Simulation summary

Crystal  Symmetry  Case  Functional  Mean outward shift of the defect site's first shell of neighbours [Å]  Largest shift of a host atom [Å]
Ge5Si2  Cm  neutral Si-site vacancy (V_Si) (site 2 of 4), supercell of 42 atoms  r²SCAN  -0.227  0.406
Ti6CoSe2  P31m  neutral Co-on-Ti antisite defect (Co_Ti) (12-fold site), supercell of 27 atoms  r²SCAN  -0.043  0.148
NbSnPt2S8  C2/m  neutral S vacancy (site 3 of 4), 24-atom cell  r2SCAN+rVV10  0.011  0.111
Zn4S2SeTe  P3m1  neutral S-site vacancy (V_S) (site 1 of 4), supercell of 48 atoms  r²SCAN  -0.276  0.869